Task: estimate the r2SCAN meta-GGA result for PrRuSi [P4/nmm, tetragonal] (remark: 4f moments left out).
Answer: magnetic moment 0.0 μB per atom

Task: estimate the r2SCAN meta-GGA result for W₂RuB₂ [Pnnm, orthorhombic].
Answer: absorption of a small sphere in water (400 to 700 nm) 11 μm²/μm³ and absorption of a small sphere in water (700 to 1350 nm) 3.7 μm²/μm³

Task: estimate the HSE06 hybrid DFT result for K₄Ni₃O₆ [P1, triclinic].
Answer: calculated band gap 2.1 eV

Q: What does r²SCAN with HSE06 band edges give for the V_P defect in ordered In₀.₂₅Al₀.₇₅P [P4̄3m, cubic]?
A: The zero phonon line (hole capture at charge 0) is 1.63 eV, the relaxation energy (hole capture at charge 0) is 0.39 eV, the mean phonon energy (hole capture at charge 0) is 27 meV, the lower bound on the Huang Rhys factor (hole capture at charge 0) is 14.4, the classical barrier to nonradiative capture (hole capture at charge 0) is 1.00 eV and the emission peak if radiative (hole capture at charge 0) is 1.24 eV.